Calculated properties

Compound & Symmetry & Case & Functional & Remark & Result \\
\hline
monoclinic AgNCO & P2$_1$/m & antimony substituting for silver (SbAg), 1 out of 8 & r²SCAN+D3(BJ) & - & substitution energy 1.43 eV \\
GeSi5 & P3m1 & +2.4% uniaxial strain along [11-20] & DFT-LDA & - & strain energy per atom 5.395 meV per atom; axial stress under uniaxial loading (tensile positive) 3.450 GPa \\
double perovskite La$_2$MgPtO$_6$ & - & lithium substituting for magnesium (LiMg), growth conditions most conducive to defect formation & r²SCAN with HSE06 band edges & further charges may be stable & formation energy with the Fermi level at midgap -0.93 eV \\
monoclinic KFe$_3$(HAsO$_4$)$_2$(AsO$_4$)$_2$ & C2/c & - & r²SCAN+U & - & ⟨V$_{Bader}$⟩(K) 20.3 Å^3; ⟨V$_{Bader}$⟩(Fe) 7.6 Å^3; ⟨V$_{Bader}$⟩(H) 1.8 Å^3; ⟨V$_{Bader}$⟩(As) 7.7 Å^3; ⟨V$_{Bader}$⟩(O) 15.6 Å^3 \\
Fm$\bar{3}$m sodium bromide (100)/I4/mcm potassium azide (001) interface & - & - & r²SCAN+rVV10 & - & work of interfacial separation 0.383 J m⁻²; d$_{min}$ (film–substrate) 2.49 angstrom; interface dipole -0.0848 eV \\
triclinic C$_8$H$_8$DyNO$_9$ & P$\bar{1}$ & - & r²SCAN+rVV10 & - & K/G 3.00; compressional wave velocity 4.35 km/s; transverse sound velocity 2.09 km/s; mean sound speed 2.35 km/s; Debye characteristic temperature 324 K; κ$_{ph}$,min 1.0 W m-1 K-1 \\
(110) tetragonal Ti$_3$PdO surface & I4/mcm & - & r2SCAN meta-GGA & - & γ$_{surf}$ 1.99 J m⁻² \\
(P,Al)O$_x$-inserted amorphous SiO$_2$/HfO$_2$ (inserted cations: 75% P, 25% Al) & - & - & r2SCAN meta-GGA & a learned potential made the glass & threshold voltage shift ΔV$_{th}$ -0.291 V; thickness increase 3.42 angstrom; energy per cation relative to the crystalline oxide -0.634 eV \\